Computed values

At the MACE-MPA-0 (machine-learned potential) level, FeSn2 (Fmmm) shows a unit cell volume (24 atoms) of 456.7 Å³ and a volume per atom of 19.03 Å³.
According to optPBE-vdW, ScPt₂Zn₂ (P4/mmm) has a conventional cell volume of 86.85 Å³ and a number of formula units Z of 1.
According to SevenNet-0+D3(BJ) (machine-learned potential), SnGe₂O₆ (C222) has a cell volume V of 330.7 Å³, a number of atoms in the cell of 18 and a volume per atom of 18.37 Å³.
At the rev-vdW-DF2 level, WReS₄ (P-6m2) shows a unit cell volume (Z = 1) of 106.5 Å³.
According to GGA-PBE, ZrRuH (P4/mmm) has a unit-cell volume (3 atoms) of 37.74 Å³.
At the r²SCAN level, YWPd₆ (P4/mmm) shows a conventional cell volume of 128.2 Å³ and a number of formula units Z of 1.
At the r²SCAN level, Hf₂Zr₃N₄ (C2/m) shows a cell volume (Z = 2) of 238.0 Å³.
According to r²SCAN, NaTi₃ReRu₂AlBi (I-4m2) has a unit cell volume (Z = 4) of 655.2 Å³.
At the LDA level, Zn6S2Se3Te (P3m1) shows a unit cell volume (Z = 1) of 256.8 Å³.
According to PET-MAD-S 1.6 (machine-learned potential), YTlBr₄ (Cmmm) has a cell volume V (12 atoms) of 477.4 Å³.
At the r2SCAN+SOC level, Ti₅Pd (Cmmm) shows a cell volume of 197.5 Å³ and a number of atoms in the cell of 12.
According to r2SCAN+U, K₅CuO₂(O₂) (Cc) has a conventional cell volume of 857.2 Å³ and a number of formula units Z of 4.
At the revTPSS level, Hf₅TaSiC₃ (P3m1) shows a volume of the conventional unit cell of 156.7 Å³ and a number of formula units Z of 1.
At the r²SCAN level, V5C2 (C2/c) shows a unit cell volume of 296.0 Å³, a number of atoms in the cell of 28 and a volume per atom of 10.57 Å³.
At the PET-OMAD-S (machine-learned potential) level, Cd2Zn2TeSe3 (R3m) shows a cell volume (hexagonal axes, 24 atoms) of 638.8 Å³.
According to GFN1-xTB (tight binding), IrNi₃Si₄ (Pmc2₁) (remark: doubtful: it relaxed to a cell whose proportions differ from the given one's by over 8%) has a volume of the unit cell of 228.1 Å³, a number of atoms in the cell of 16 and a volume per atom of 14.25 Å³.